{"compound": "Cu₂InGaSe₄", "space_group": "I4̄", "system": "electrons as charge carriers", "method": "HSE06 with spin–orbit coupling", "absolute Seebeck coefficient S(T = 600 K) at doping level N = 1e+18 cm⁻³ [μV/K]": -300, "absolute Seebeck coefficient S(T = 600 K) at doping level N = 1e+19 cm⁻³ [μV/K]": -130, "absolute Seebeck coefficient S(T = 600 K) at doping level N = 1e+20 cm⁻³ [μV/K]": -42}
{"compound": "CdIn₄As₄S", "space_group": "R3m", "system": "Cd antisite on the In site, Wyckoff site 3a, (x, y, z) = (0, 0, 0.4), atomic chemical potentials minimizing the defect formation energy", "method": "r2SCAN+rVV10 with HSE06 band edges", "formation energy with the Fermi level at midgap [eV]": 0.23}
{"compound": "V₂Br₃Cl₃", "space_group": "P1", "method": "r2SCAN+U+rVV10", "energy separation to the next valence band of the same spin [eV]": 0.01}
{"compound": "PtSiSb", "space_group": "Pbca", "method": "r2SCAN with spin–orbit coupling", "remark": "The undoped crystal's own electrons and holes change the coefficient by 10 μV/K or more up to 10¹⁸ per cm³ at 300 K, up to 10¹⁹ at 600 K and up to 10²⁰ at 900 K, and the second set's often at heavier doping and lower temperature too. Those values hang on the gap, and on giving electrons and holes the same relaxation time. HSE06 gives these bands a gap of 0.40 eV", "undoped electrical conductivity over relaxation time along the a axis at 300 K [×10¹⁸ per Ω m s]": 0.051, "undoped electrical conductivity over relaxation time along the a axis at 600 K [×10¹⁸ per Ω m s]": 1.4, "undoped electrical conductivity over relaxation time along the a axis at 900 K [×10¹⁸ per Ω m s]": 5.0, "intrinsic b-axis conductivity normalised by the relaxation time τ at 300 K [×10¹⁸ per Ω m s]": 0.052, "intrinsic b-axis conductivity normalised by the relaxation time τ at 600 K [×10¹⁸ per Ω m s]": 1.1, "intrinsic b-axis conductivity normalised by the relaxation time τ at 900 K [×10¹⁸ per Ω m s]": 4.0}
{"compound": "LiTl₂SrBr₅", "space_group": "Cmc2₁", "method": "r2SCAN+rVV10", "average Bader charge of Li [e]": 0.90, "average Bader charge of Tl [e]": 0.69, "average Bader charge of Sr [e]": 1.58, "average Bader charge of Br [e]": -0.77}
{"compound": "BiCrNbO₆", "space_group": "Cmm2", "system": "temperature: 600 K", "method": "r2SCAN+U", "phonon frequency below which 50% of the heat is carried for a grain size of 100 nm [cm⁻¹]": 80, "phonon frequency below which 90% of the heat is carried for a grain size of 100 nm [cm⁻¹]": 360}
{"compound": "CaLaFe4Ge4", "space_group": "P4/mmm", "method": "MS-PBEl", "remark": "doubtful: it includes the strain energy of another functional's geometry", "formation energy [eV per atom]": -0.39}
{"compound": "ZnIn₅Se₈", "space_group": "F4̄3m", "method": "r2SCAN+rVV10", "Zn 3d PDOS at E_F (states/eV/Zn atom)": 0.002, "In 5s PDOS at E_F (states/eV/In atom)": 0.22, "In 5p PDOS at E_F (states/eV/In atom)": 0.071, "Se 4p PDOS at E_F (states/eV/Se atom)": 0.12}